DFT results

Cr2GdSi2 (I4/mmm) / r²SCAN / real part of the dielectric constant at a wavelength of 633 nm 12 / optical dielectric constant (imaginary part, 633 nm) 25
TiVWMn (F-43m) / r²SCAN / real part of the dielectric constant at a wavelength of 633 nm 14 / optical dielectric constant (imaginary part, 633 nm) 34
RuMgSi4 (I4/mcm) / r²SCAN / real part of the dielectric constant at a wavelength of 633 nm 14 / optical dielectric constant (imaginary part, 633 nm) 19
Al3PtSr3Ge2 (P-62m) / r²SCAN / real part of the dielectric constant at a wavelength of 633 nm 4.0 / optical dielectric constant (imaginary part, 633 nm) 23
Ru7Zr4Si6 (Im-3m) / r²SCAN / real part of the dielectric constant at a wavelength of 633 nm 27 / optical dielectric constant (imaginary part, 633 nm) 30
Al2GaPd2 (P-3m1) / r²SCAN / real part of the dielectric constant at a wavelength of 633 nm -4.5 / optical dielectric constant (imaginary part, 633 nm) 17
Sc2CuAl3 (R-3m) / r²SCAN / real part of the dielectric constant at a wavelength of 633 nm -3.4 / optical dielectric constant (imaginary part, 633 nm) 15
SnTi2ScN (P4/mmm) / r²SCAN / real part of the dielectric constant at a wavelength of 633 nm 2.6 / optical dielectric constant (imaginary part, 633 nm) 19